1. spinel Ho₂CdS₄: r2SCAN+rVV10 shifted to the HSE06 gap (remark: 4f levels left out) long-wavelength index of refraction 2.35, high-frequency relative permittivity 5.52, refractive index at 589 nm 2.52, direct-transition absorption onset at α = 1 × 10⁴ cm⁻¹ 3.19 eV, theoretical blueshift of the absorption onset from the bandgap 1.13 eV, direct-transition absorption onset at α = 10 × 10⁴ cm⁻¹ 3.83 eV